| Formula | Symmetry | Functional | r2SCAN ratio of the top to the bottom of the first phonon gap (1 if gapless) | Zero-point energy E$_{ZP}$ from r2SCAN phonons [meV per atom] | Vibrational entropy S$_{vib}$ at 298 K (r2SCAN) [J/(mol K)] |
|---|---|---|---|---|---|
| lithium lanthanum orthosilicate (LiLaSiO4) | I$\bar{4}$ | r²SCAN, harmonic | 1.13 | 81.5 | 119.0 |